Simulation summary

Crystal; Space group; Method; Remark; Total magnetic moment [μB/formula unit]
tetragonal Nb8V2Tc4O7; P4/mmm; DFT (r2SCAN); -; 0.00
tetragonal Pt3Ga; P4/mbm; DFT (r2SCAN); -; 0.00
cubic BiPtSe; P2_13; DFT (r2SCAN); -; 0.00
hexagonal InGaTe2; P6_3mc; DFT (r2SCAN); -; 0.00
Sr8RuRhO12; R-3; DFT (r2SCAN); another spin order may be lower; 3.00
orthorhombic Na4Mo3O10Cl2; Fmm2; DFT (r2SCAN); -; 0.00
tetragonal CsCuZnTe2; I-4m2; DFT (PBE); -; 0.00
orthorhombic GdAu4Si2; Cmmm; DFT (PBE); -; 0.00
CrCu5; Cm; DFT (r2SCAN); -; 0.00
tetragonal Cu2IBr; P4/nmm; r2SCAN+rVV10; -; 0.00
tetragonal Rb2Li2Mg3H4F6; I4/mmm; r2SCAN+rVV10; -; 0.00
monoclinic TiVP2Te6; C2; r2SCAN+rVV10; another spin order may be lower; 1.31
Ca2InOsO6; P21/c; DFT (r2SCAN); -; 0.00
triclinic Bi12AuIn19O48; P1; r2SCANh; -; 0.00
monoclinic K2NaBP2; C2/m; HSE06+D3; -; 0.00
orthorhombic Sn11VO24; Pmm2; DFT (r2SCAN); -; 0.42
monoclinic Zr4Co2In5; P2/m; DFT (r2SCAN); -; 0.00
tetragonal MnFe2Ni2; I4mm; DFT (PBE); "doubtful; another spin order may be lower"; 3.23
CrCo5Al4; P4/mmm; HSEsol; -; 4.21
Ag16Be7PdGe8S32; C2; DFT (r2SCAN); -; 0.00
orthorhombic MnNi8Pt2Pd; Amm2; hybrid DFT (HSE06); another spin order may be lower; 12.73
LiCe2N3; Immm; r2SCAN+rVV10; -; 0.00
BaMn2AsN2; P-1; DFT (r2SCAN); -; 0.00
orthorhombic W3OsB2; Fmm2; DFT (r2SCAN); -; 0.00
triclinic La36Mo5TeO72; P-1; DFT (r2SCAN); -; 0.00
tetragonal FeCuSb; P4/nmm; DFT (r2SCAN); -; 2.6
tetragonal Hg3Cd2Be5Te10; I-42d; r2SCAN+rVV10; -; 0.00
SiOCl2; P-1; r2SCAN+rVV10; -; 0.00
tetragonal ScCr2Ga4; I4/mmm; SOGGA; other calculations of this phase find no net moment; 0.51
tetragonal BaRhN; P4/mmm; r2SCAN+D3; -; 0.00
cubic Fe3Co4Ga; Im-3m; DFT (r2SCAN); -; 14.89
orthorhombic La3Nb4C5; Immm; DFT (r2SCAN); -; 0.1